Computed values

Q: What does BEEF-vdW give for orthorhombic BaEr2PdO5 (Immm) (remark: doubtful: the cell isn't fully relaxed)?
A: The unit cell volume (Z = 2) is 271.2 Å³ and the volume per atom is 15.07 Å³.

Task: estimate the r²SCAN result for tetragonal BaSiN2 (I-42d).
Answer: conventional cell volume (16 atoms) 231.0 Å³

Q: What does DFT-LDA give for rhombohedral CsPt2Se3 (R-3m)?
A: The unit cell volume (hexagonal axes, 36 atoms) is 970.4 Å³.

Task: estimate the HSE result for rhombohedral SnGe3O4 (R3).
Answer: unit cell volume (hexagonal axes) 370.2 Å³, number of formula units Z 3 and volume per atom 15.42 Å³

Q: What does r²SCAN give for AgBO2 (Cc)?
A: The unit cell volume is 228.6 Å³, the number of formula units Z is 4 and the volume per atom is 14.29 Å³.

Q: What does r2SCAN+rVV10 give for tetragonal RbLuTe4 (P4/nbm)?
A: The conventional cell volume (12 atoms) is 410.0 Å³.

Task: estimate the r2SCAN+rVV10 result for rhombohedral Rb2HgGeBr6 (R-3).
Answer: cell volume (hexagonal axes, Z = 3) 977.4 Å³ and volume per atom 32.58 Å³

Task: estimate the r²SCAN result for hexagonal NaAlB4 (P6/mmm).
Answer: volume of the conventional unit cell 58.56 Å³ and number of formula units Z 1

Q: What does r2SCAN+U give for BiCrO3 (C2/c)?
A: The unit cell volume (Z = 8) is 476.4 Å³.

Q: What does DFT-LDA give for La2NiGe3 (Pmm2)?
A: The cell volume is 125.8 Å³ and the number of atoms in the cell is 6.

Q: What does GGA-PBEsol give for tetragonal BaTi2P2O (P4/mmm)?
A: The unit cell volume (Z = 1) is 109.1 Å³ and the volume per atom is 18.18 Å³.

Q: What does PET-MAD-S 1.6 (machine-learned potential) give for Ge4TeSe3 (R3m)?
A: The volume of the unit cell (hexagonal axes) is 608.0 Å³ and the number of formula units Z is 3.

Task: estimate the MACE-MPA-0+D3(BJ) (machine-learned potential) result for trigonal Ag4ClI3 (P3m1).
Answer: cell volume 236.8 Å³, number of atoms in the cell 8 and volume per atom 29.60 Å³

Q: What does LAK give for trigonal ScGaN2 (P3m1)?
A: The volume of the conventional unit cell is 53.36 Å³ and the number of formula units Z is 1.

Q: What does HSE06+D3(BJ) give for rhombohedral BiAlSb2S6 (R3m)?
A: The unit cell volume (hexagonal axes, 30 atoms) is 658.6 Å³.

Q: What does MACE-MPA-0 (machine-learned potential) give for tetragonal W2Mn4GeSi (P4/mmm)?
A: The unit cell volume is 98.91 Å³ and the number of formula units Z is 1.

Q: What does GGA-PBEsol give for monoclinic Mg4CdZnAs4 (Pm)?
A: The conventional cell volume (10 atoms) is 205.9 Å³.

Task: estimate the SevenNet-l3i5 (machine-learned potential) result for cubic Cs3Bi (Fm-3m).
Answer: unit cell volume 850.4 Å³ and number of atoms in the cell 16

Task: estimate the r²SCAN result for cubic CdO2 (Pa-3).
Answer: conventional cell volume (12 atoms) 150.0 Å³

Q: What does r²SCAN give for hexagonal TmNb3MoS8 (P63/mmc)?
A: The unit cell volume (26 atoms) is 519.0 Å³ and the volume per atom is 19.96 Å³.

Q: What does GGA-PBEsol give for rhombohedral RbTaF6 (R-3m)?
A: The conventional cell volume (hexagonal axes, Z = 3) is 433.3 Å³ and the volume per atom is 18.05 Å³.

Q: What does GGA-PBE give for triclinic Cu2B3PS4 (P1)?
A: The volume of the conventional unit cell (Z = 1) is 138.3 Å³.

Q: What does r²SCAN give for In3ZrS6 (P21/m)?
A: The unit-cell volume is 472.2 Å³ and the number of formula units Z is 2.

Task: estimate the PET-OMAD-S (machine-learned potential) result for Rb2HCl (P4/mmm).
Answer: unit cell volume (4 atoms) 129.0 Å³